r2SCAN run on Er2InPd2 (P4/mbm, No. 127), (100) face, terminated by a half layer of In, with Pd beneath finished: work function Φ = 3.96 eV
r2SCAN+U+rVV10 run on Cl3CoFr (P63/mmc, No. 194) finished: E_above_hull = 0.0 meV atom⁻¹, crystallographic density Dx = 4.72 g/cm3, formation enthalpy with spin-orbit coupling = -1.589 eV/atom